Computed values

## B2 Cr1 Mn1 [Amm2]
r2SCAN results
field gradient Vzz (Cr): -2.11 ×10²¹ V/m²
field gradient's asymmetry (Cr): 0.69
quadrupole coupling size (Cr): 7.66 MHz
highest NQR line (Cr): 4.12 MHz
field gradient Vzz (Mn): 1.26 ×10²¹ V/m²
field gradient's asymmetry (Mn): 0.96

## VSbF10 [P-1]
r2SCAN+rVV10 results
energy above hull: 0.0 meV/atom
cohesive energy: 4.09 eV/atom
density: 3.52 g/cm³
formation energy with spin-orbit coupling: -2.701 eV/atom

## Hf2 Ru1 Ti1 [P4/mmm]
r2SCAN results
absorption of a small sphere in water (400 to 700 nm): 14 μm²/μm³
absorption of a small sphere in water (700 to 1350 nm): 5.1 μm²/μm³

## Cu7 Fe1 La6 O20 Sr2 [Pm]
r2SCAN+U results
elastic constant (C46): 0.0 GPa

## ordered Cs₁.₅Rb₀.₅AuAs [Pm]
r2SCAN+rVV10 results
distance to the next valence band: 0.81 eV

## Ag2 S3 Si1 [Cmc2₁]
SCAN0 results
calculated band gap: 3.28 eV

## ordered Bi₂In₀.₇₅Al₀.₂₅NbO₇ [P2/m]
HSE06 results
calculated band gap: 3.02 eV

## Ga1 Na3 Np3 S8 [R3̄m], 237Np Mössbauer resonance
r2SCAN results
isomer shift against NpAl2 (Np): 11 mm/s

## In1 Pt2 Sb1 Ti2 [I4̄2d]
r2SCAN results
remark: signs depend on the cell's orientation
piezoelectric stress coefficient (e14): 0.51 C/m²
piezoelectric stress coefficient (e36): 0.53 C/m²

## In3 Mg2 Y1(111) surface [Pmmm]
r2SCAN results
surface energy: 0.73 J/m2

## Hf3CN2 [Immm]
r2SCAN results
elastic constant (C44): 170 GPa
elastic constant (C55): 217 GPa
elastic constant (C66): 173 GPa

## ordered Mg₀.₅Zn₀.₅S [Pmc2₁], 300 K
r2SCAN results
lattice thermal conductivity (a): 16 W/(m K)
lattice thermal conductivity (b): 12 W/(m K)
lattice thermal conductivity (c): 14 W/(m K)